Compound & Space group & Theory & Plasma frequency [eV] & rms electron group velocity at E_F [×10⁵ m/s] & ρλ [×10⁻¹⁶ Ω m²] & Plasma frequency along the direction where it is lowest [eV] & max. plasma freq. [eV] & Resistivity scaling figure of merit ρλ for the best axis [×10⁻¹⁶ Ω m²] \\
\hline
PrRu3B2 & P6/mmm & r²SCAN & 4.42 & 4.12 & 11.3 & 4.09 & 5.01 & 9.60 \\
BaSrAu2Sb2 & P-3m1 & r²SCAN+rVV10 & 1.13 & 7.63 & 323 & 0.36 & 1.36 & 230 \\
SrAg4As2 & P42/mnm & r²SCAN & 2.64 & 6.02 & 44.3 & 2.13 & 3.44 & 26.7 \\
CaPd2Zn4 & P42/mnm & r²SCAN & 6.25 & 9.31 & 12.1 & 5.64 & 7.32 & 8.79 \\
La2RuRh3P4 & P-4m2 & r²SCAN & 3.51 & 4.34 & 18.7 & 1.77 & 4.11 & 13.7 \\
Ca4AlSn3 & I4/mcm & r²SCAN & 2.43 & 7.47 & 71.6 & 1.24 & 3.82 & 36.6 \\
Y2Ga6Al & P-3m1 & r²SCAN & 4.67 & 7.51 & 18.4 & 3.96 & 4.98 & 16.2 \\
V2Rh3Pd3 & Pmmm & r²SCAN & 4.30 & 3.22 & 9.87 & 4.06 & 4.53 & 8.49 \\
C14 TaMn2 & - & r²SCAN & 2.07 & 1.71 & 21.7 & 1.83 & 2.47 & 15.5 \\
Na3Cr2US6 & C2/m & r²SCAN & 0.38 & 1.29 & 457 & 0.28 & 0.43 & 386 \\
YMn2Ga2C & P4/mmm & r²SCAN & 3.05 & 3.94 & 23.6 & 2.98 & 3.19 & 20.0 \\
ZnGeAsP & R3m & r²SCAN & 0.50 & 2.60 & 579 & 0.39 & 0.54 & 498 \\
MnIrBr6 & P-31m & r²SCAN+U+rVV10 & 1.37 & 1.94 & 56.0 & 1.01 & 1.90 & 31.7 \\
Au3SnSb2 & I4/mmm & r²SCAN & 7.78 & 12.4 & 10.7 & 3.62 & 9.17 & 7.84 \\
Ru3Ir & P63/mmc & r²SCAN & 8.12 & 6.72 & 5.20 & 7.88 & 8.58 & 4.45 \\
BaRh2Sn2 & I4/mmm & r²SCAN & 3.45 & 5.82 & 25.6 & 3.07 & 4.12 & 22.1 \\
Mg3TiZn8 & P3m1 & r²SCAN & 2.63 & 3.38 & 26.2 & 2.04 & 2.88 & 22.3 \\
Y3Cu2Ga7 & R-3m & r²SCAN & 4.13 & 6.37 & 19.7 & 3.78 & 4.29 & 18.3 \\
Sc6Mg5Al & Cmmm & r²SCAN & 3.23 & 3.02 & 15.5 & 2.94 & 3.60 & 12.6 \\
YbCo6Ge6 & P6/mmm & r²SCAN & 2.43 & 2.47 & 22.7 & 2.28 & 2.70 & 20.4 \\
Pd2AgAu & Imma & r²SCAN & 5.56 & 6.29 & 11.4 & 5.43 & 5.64 & 10.6 \\
ScMoMn & Imma & r²SCAN & 2.69 & 2.58 & 19.6 & 1.97 & 3.64 & 11.9 \\
MnAlIrO6 & P-31c & r²SCAN+U & 1.62 & 1.94 & 43.3 & 1.42 & 1.96 & 32.0 \\
Nb3N & Pnma & r²SCAN & 1.45 & 2.12 & 56.4 & 1.37 & 1.59 & 49.2 \\